Calculated properties

Task: estimate the r²SCAN+rVV10 with HSE06 band edges result for cubic RuTe2(111) with a cubic YNi2(111) overlayer (remark: this method failed a lab check: a barrier's change between two metals on one substrate).
Answer: n-type Schottky barrier height -0.240 eV and p-type Schottky barrier height 0.941 eV

Task: estimate the r²SCAN+rVV10 result for Al1 As3 Ba3 [#64].
Answer: average QTAIM charge of Ba 1.32 e, average QTAIM charge of Al 1.90 e and average QTAIM charge of As -1.96 e

Q: What does DFT-r2SCAN give for Hf1 Ir1 Pt1 Rh1 [#47]?
A: The asymmetry parameter η of the Rh EFG tensor is 0.97.

Q: What does r²SCAN+rVV10 give for amorphous Zr55Ti45 oxide (remark: a learned potential made the glass)?
A: The harmonic specific heat at 500 K is 0.639 J/(g K) and the harmonic specific heat at 600 K is 0.661 J/(g K).

Task: estimate the DFT-r2SCAN result for Ga2 Ge1 Se1 [#122] (T/K = 300).
Answer: a-axis lattice thermal conductivity 9.9 W/(m K), b-direction phonon thermal conductivity kph 9.9 W/(m K) and κph ∥ c 9.6 W/(m K)

Q: What does DFT-PBEsol give for MgMo2Si2 [P4/mbm]?
A: The bulk modulus is 183 GPa.

Q: What does DFT-HSE06 give for Ag1 Pd1 [#59]?
A: The bulk modulus is 124 GPa.

Task: estimate the r²SCAN+rVV10 result for Cu2MnSnTeSe3 [Cm].
Answer: hole eff. mass (b direction) 0.61 m_0, effective mass of holes at 17° to the ab-plane normal 0.71 m_0 and effective mass of holes at 17° to the a-axis 2.1 m_0